| compound | space group | method | remark | result |
|---|---|---|---|---|
| orthorhombic VBiTe | Pmn2_1 | r2SCAN+rVV10 | not the ground state | unit cell volume (Z = 2) 155.2 Å³; volume per atom 25.86 Å³ |
| hexagonal CaC6 | P6_3/mmc | r²SCAN | - | unit cell volume 144.6 Å³; number of atoms in the cell 14 |
| Li2VNbO6 | R3 | PBEsol | - | unit cell volume (hexagonal axes) 298.3 Å³; number of formula units Z 3 |
| rhombohedral NaLiTa2S6 | R32 | SevenNet-l3i5+D3(BJ) (machine-learned potential) | - | unit cell volume (hexagonal axes) 592.3 Å³; number of atoms in the cell 30 |